Within r2SCAN+rVV10, BiGa₂La₅ in I4/mcm, #140 is found to have a maximum magnetic moment on an individual atom of 0.08 Bohr magnetons, a saturation magnetisation μ_0M_s of 0.04 T, an absolute value of the spin polarization at EF of 24 % and an energetic preference for ferromagnetism over the lowest-lying alternative ordering of 10 meV per magnetic atom. Within r2SCAN+U, Ba₃PdV₄P₈O₃₂ in C2/m, #12 is found to have a maximum magnetic moment on an individual atom of 1.41 Bohr magnetons, a saturation magnetisation μ_0M_s of 0.00 T and an energetic preference for ferromagnetism over the lowest-lying alternative ordering of -12 meV per magnetic atom.